{"compound": "GeSi3Ta4Zr4", "space_group": "I4mm, tetragonal", "method": "DFT (PBEsol)", "unit cell volume [Å³]": 429.4, "number of atoms in the cell": 24}
{"compound": "Ca2ZrTiO6", "space_group": "P4/mmm", "method": "DFT (PBEsol)", "cell volume (10 atoms) [Å³]": 126.1}
{"compound": "CsLiAlF5", "space_group": "Imma", "method": "r²SCAN+rVV10", "conventional cell volume (32 atoms) [Å³]": 454.7}
{"compound": "Cs2PtI2Br4", "space_group": "I4/mmm", "method": "r²SCAN+rVV10", "conventional cell volume [Å³]": 639.0, "number of atoms in the cell": 18}